Calculated properties

At the r²SCAN level, Ni₂SrF₆ [R32, No. 155] shows a volume of the unit cell (hexagonal axes) of 359.4 Å³ and a number of atoms in the cell of 27. According to r²SCAN, In₂ZnAg₄ [C2/m, No. 12] has a unit cell volume (14 atoms) of 269.6 Å³. According to HSE12s, AlPd₂ [I4/mcm, No. 140] has a unit cell volume (12 atoms) of 176.8 Å³ and a volume per atom of 14.73 Å³. At the r²SCAN level, Hg₅Se₂Te₃ [R3m, No. 160] shows a cell volume V (hexagonal axes) of 993.1 Å³ and a number of formula units Z of 3. According to HSE, Cd₃HgSeTe₃ [P3m1, No. 156] has a volume of the conventional unit cell (8 atoms) of 269.8 Å³. At the GGA-PBEsol level, SnSi₆C [Cm, No. 8] shows a unit cell volume of 292.6 Å³, a number of atoms in the cell of 16 and a volume per atom of 18.29 Å³. At the GGA-PBEsol level, CrMoGe₄ [F222, No. 22] shows a unit-cell volume of 343.2 Å³, a number of atoms in the cell of 24 and a volume per atom of 14.30 Å³. According to optB86b-vdW, L21 AlHfNi₂ has a conventional cell volume of 221.6 Å³ and a number of atoms in the cell of 16. At the rVV10 level, MoSnS₂Se₂ [Cm, No. 8] shows a unit cell volume of 284.6 Å³ and a number of atoms in the cell of 12. At the r²SCAN level, Cs₅P₅Se₁₂ [P4̄, No. 81] shows a volume of the unit cell of 1540 Å³, a number of formula units Z of 2 and a volume per atom of 34.99 Å³. According to r²SCAN, LiRa2IO6 [Fm-3m] has a unit cell volume (40 atoms) of 588.4 Å³. According to r²SCAN, disilver oxide (Ag₂O) [Fm3̄m, No. 225] has a unit cell volume of 185.4 Å³ and a number of formula units Z of 4.